Computed values

Calculations on CaCu₂O₄ (space group I4₁/a) with derived from AMSET without the carriers' screening of phonons (r2SCAN's bands fitted to HSE06's, with spin-orbit coupling), and from the phonons' Boltzmann equation (r2SCAN+rVV10) yield a peak figure of merit with electrons at 600 K for the lattice scaled from 300 K of 0.056.

Calculations on MgCdTeSe (space group R3m) with derived from AMSET without the carriers' screening of phonons (r2SCAN's bands fitted to HSE06's, with spin-orbit coupling), and from the phonons' Boltzmann equation (r2SCAN+rVV10) yield a peak figure of merit with electrons at 600 K for the lattice scaled from 300 K of 0.078.